Q: What does HSE06+D3 give for Cs₃S₈TlW₂ (Pc)?
A: The magnetic moment is 0.00 μB per formula unit.

Q: What does r2SCAN give for InPS₄ (I4̄)?
A: The total magnetic moment is 0.00 μB per formula unit.

Q: What does PBE give for PtPdNi2 (I-4m2) (remark: another spin order may be lower)?
A: The total spin moment is 2.11 μB/formula unit.

Task: estimate the r2SCAN+rVV10 result for C₂₄H₂₀Cl₂CuN₄O₄ (P1̄).
Answer: magnetic moment 1.00 μB per formula unit

Task: estimate the r2SCAN result for O₄SnSr₃ (Pmn2₁).
Answer: magnetic moment 0.00 μB/formula unit

Task: estimate the HSE06 result for BeGaAlTe4 (I-4).
Answer: total magnetic moment per formula unit 0.00 μB

Task: estimate the r2SCAN+U result for Cr₂O₆Sr₃ (I4/mmm) (remark: the magnetic order is undecided).
Answer: magnetic moment per formula unit 0.00 μB

Task: estimate the r2SCAN result for Co₂Nb₃Re (P4/mmm).
Answer: net magnetic moment 3.71 μB per formula unit

Q: What does PBE give for LaO₆ScY₂ (P1̄)?
A: The net moment per formula unit is 0.00 μB.

Task: estimate the r2SCAN result for F₆Mg₂NaRb (Pmc2₁).
Answer: net magnetic moment 0.00 μB/formula unit

Q: What does vdW-DF3-opt2 give for Hg(NH2)Cl (Pmma)?
A: The magnetic moment is 0.00 μB per formula unit.

Task: estimate the r2SCAN result for YTiN2 (Pnma).
Answer: net moment 0.00 μB/formula unit

Task: estimate the r2SCAN+D3 result for C40 Si₂V (P6₄22).
Answer: magnetic moment 0.2 μB per formula unit

Q: What does r2SCAN+rVV10 give for rock-salt MgS (Fm3̄m)?
A: The magnetic moment is 0.00 μB/formula unit.

Q: What does r2SCAN give for Pr2Ni2In (P4/mbm) (remark: 4f moments left out)?
A: The magnetic moment is 0.00 μB per formula unit.

Task: estimate the PBE result for B₃CeTa₂ (Cmcm).
Answer: magnetic moment 0.4 μB per formula unit

Task: estimate the r2SCAN+rVV10 result for As₄BeSn₂Zn (I4̄2m).
Answer: magnetic moment per formula unit 0.00 μB

Task: estimate the PBE result for La3Mn8B6 (Fmmm) (remark: another spin order may be lower).
Answer: total magnetic moment per formula unit 13.91 μB

Task: estimate the r2SCAN+rVV10 result for GeS₂Sc₄ (Cmcm).
Answer: net magnetisation 0.00 μB per formula unit

Task: estimate the PBEsol result for CInLu₃ (Pm3̄m).
Answer: total magnetic moment 0.00 μB per formula unit

Task: estimate the r2SCAN+rVV10 result for Be2GeSiAs4 (C2).
Answer: magnetic moment per formula unit 0.00 μB

Task: estimate the PBEsol result for CuInMg (P6₃/mmc).
Answer: net magnetisation 0.00 μB per formula unit

Q: What does rev-vdW-DF2 give for Ga2MnGeTe5 (P3m1) (remark: another spin order may be lower)?
A: The total magnetic moment is 3.51 μB per formula unit.

Task: estimate the r2SCAN result for Hf₇Si₈V₉ (P4mm).
Answer: total magnetic moment 0.00 μB/formula unit